First-principles data

PBEsol+DMFT predicts that Pd$_{2}$Pt$_{3}$ [P$\bar{3}$m1] (fixed Pt$_{3}$Au$_{2}$ cell) has a Sommerfeld coefficient of 23.735 mJ/(mol K²).